Calculated properties

compound & space group & functional & result \\
\hline
GeRhSc$_{2}$Si & C2/m & r2SCAN meta-GGA & conventional cell volume 347.2 Å³; number of formula units Z 4 \\
Br$_{4}$GaI$_{2}$MgTl & C2 & DFT-LDA & conventional cell volume (Z = 2) 554.8 Å³ \\
LiY$_{3}$ & P6$_{3}$/mmc & HSE03 & conventional cell volume (Z = 2) 245.3 Å³ \\
Hf2ZrTa2FeOs6Ir3Al5 & P1 & r2SCAN meta-GGA & conventional cell volume 300.6 Å³; number of atoms in the cell 20 \\
B$_{8}$Mn$_{6}$Nb$_{7}$ & P6/m & DFT (PBE) & conventional cell volume (Z = 1) 231.0 Å³ \\
Ac$_{6}$O$_{12}$W & R$\bar{3}$ & r2SCAN meta-GGA & conventional cell volume (hexagonal axes, 57 atoms) 1005 Å³; volume per atom 17.63 Å³ \\
Al$_{3}$Co$_{2}$W$_{3}$ & P$\bar{6}$2m & DFT (PBEsol) & conventional cell volume (Z = 1) 113.0 Å³ \\
AuC$_{2}$KN$_{2}$ & R$\bar{3}$ & DFT (PBE) & conventional cell volume (hexagonal axes, Z = 9) 1302 Å³ \\
Ag$_{2}$Lu & I4/mmm & vdW-DF3-opt2 & conventional cell volume 119.7 Å³; number of formula units Z 2 \\
Al$_{3}$LiSb$_{2}$Te$_{2}$ & F$\bar{4}$3m & r2SCAN meta-GGA & conventional cell volume 1885 Å³; number of atoms in the cell 64 \\
CaThF6 & P-6m2 & r2SCAN0 & conventional cell volume 102.2 Å³; number of atoms in the cell 8 \\
NiGaCr4Se8 & F-43m & r2SCAN meta-GGA & conventional cell volume (Z = 4) 1142 Å³; volume per atom 20.39 Å³ \\
Ni3GeS & Pmc21 & r2SCAN meta-GGA & conventional cell volume (Z = 2) 134.9 Å³ \\
Al$_{2}$GeLaZn & I4mm & r2SCAN meta-GGA & conventional cell volume (10 atoms) 198.9 Å³ \\
GeIn$_{2}$SnTe$_{4}$ & P2/m & HISS+SOC & conventional cell volume 235.3 Å³; number of formula units Z 1 \\
GeSi & P$\bar{3}$m1 & LAK & conventional cell volume 88.53 Å³; number of atoms in the cell 4; volume per atom 22.13 Å³ \\
Zr5As4 & P63/mcm & r2SCAN meta-GGA & conventional cell volume 339.7 Å³; number of atoms in the cell 18; volume per atom 18.87 Å³ \\
Cl$_{6}$Cs$_{2}$GaK & F$\bar{4}$3m & WC & conventional cell volume 1313 Å³; number of atoms in the cell 40; volume per atom 32.82 Å³ \\
Bi3CuO4Br2 & Amm2 & r2SCANh & conventional cell volume (Z = 2) 383.6 Å³ \\
CHfN$_{2}$Nb$_{2}$ & P3m1 & PET-OMat-S (machine-learned potential) & conventional cell volume (Z = 1) 68.76 Å³ \\
AgLiNbO$_{6}$Ta & R3 & SevenNet-l3i5 (machine-learned potential) & conventional cell volume (hexagonal axes) 360.0 Å³; number of atoms in the cell 30; volume per atom 12.00 Å³ \\
CuFeLa$_{2}$O$_{6}$ & R$\bar{3}$ & r2SCAN meta-GGA & conventional cell volume (hexagonal axes, Z = 3) 351.6 Å³ \\
cubic perovskite F$_{3}$KMn & - & DFT (PBEsol) & conventional cell volume (5 atoms) 72.19 Å³ \\
Ga$_{2}$InO$_{6}$Sc & R3 & r2SCAN meta-GGA & conventional cell volume (hexagonal axes, 30 atoms) 324.1 Å³; volume per atom 10.80 Å³ \\